## Ta5B6 (space group Cmmm)
r2SCAN results
unit-cell volume: 234.1 Å³
number of formula units Z: 2

## rock-salt TaC (space group Fm-3m)
LDA results
unit cell volume (8 atoms): 86.66 Å³

## trigonal CaAl₂Si₂ (space group P3̄m1)
PBEsol+D3 results
unit-cell volume (5 atoms): 101.6 Å³

## orthorhombic Zr₁₁Co₄Cu₉ (space group Cmmm)
r2SCAN results
unit cell volume: 791.0 Å³
number of formula units Z: 2